Computed values

Crystal  Symmetry  Theory  Result
SrFCl  #216  PBE  conventional cell volume 282.9 Å³; number of atoms in the cell 12
Be₄Si₄SbAs₇  #1  HSE06  conventional cell volume 311.5 Å³; number of atoms in the cell 16
La2IrBr2  P-3m1  r2SCAN  conventional cell volume (5 atoms) 161.4 Å³
PtPdMo  #65  PBEsol  conventional cell volume (Z = 4) 177.4 Å³
HfAsN  #129  TM  conventional cell volume (6 atoms) 96.04 Å³
Ge₂Sn  #164  PET-OMAD-S (machine-learned potential)  conventional cell volume 159.8 Å³; number of formula units Z 2
FeTcF6  P-1  r2SCAN+U  conventional cell volume 105.1 Å³; number of formula units Z 1; volume per atom 13.14 Å³
TiLu₂MgO₆  #148  r2SCAN  conventional cell volume (hexagonal axes, 30 atoms) 342.4 Å³
Mg6CrWN8  Cm  r2SCAN  conventional cell volume (Z = 2) 382.2 Å³
MnFe2O4  Ima2  r2SCAN+U  conventional cell volume 621.6 Å³; number of atoms in the cell 56; volume per atom 11.10 Å³
Ge₄Sn₂S₃Te₃  #156  PET-MAD-S 1.6 (machine-learned potential)  conventional cell volume (12 atoms) 315.5 Å³; volume per atom 26.29 Å³
AlCuNiHf  #216  HSE06  conventional cell volume 229.3 Å³; number of atoms in the cell 16
Sr₄SeTe₂S  #65  PBEsol  conventional cell volume 518.8 Å³; number of atoms in the cell 16; volume per atom 32.43 Å³
NiCo2O3  P-3m1  r2SCAN+rVV10  conventional cell volume (6 atoms) 55.26 Å³
W₂Ge  #11  r2SCAN  conventional cell volume 1429 Å³; number of atoms in the cell 78
ZnSrBaS₃  #62  HSE06  conventional cell volume (24 atoms) 608.9 Å³